Simulation summary

| Compound | Space group | experiment | Theory | Result |
|---|---|---|---|---|
| half-Heusler LiMgBi | - | band gap = 0.4 eV (antifluorite type) | HSE06 hybrid DFT | theoretical smallest valence-to-conduction band separation at the same k-point 1.12 eV; theoretical electronic band gap Eg with SOC included 0.48 eV |
| LiTl₃Cl₆ | Fm3̄m | - | HSE06 hybrid DFT | theoretical smallest valence-to-conduction band separation at the same k-point 2.95 eV |
| KMgSb | P4/nmm | - | HSE06 hybrid DFT | theoretical smallest valence-to-conduction band separation at the same k-point 1.87 eV; density 3.21 g/cm^3 |
| KCu₃Se₂ | P3̄m1 | - | r2SCAN meta-GGA | theoretical smallest valence-to-conduction band separation at the same k-point 1.59 eV |